{"formula": "CuLiP₂N₄", "sg": "No. 82", "xc": "derived from r²SCAN and from AFQMC on cohesion (with the RPA's size correction)", "AFQMC cohesive energy density [eV/Å³]": 0.487}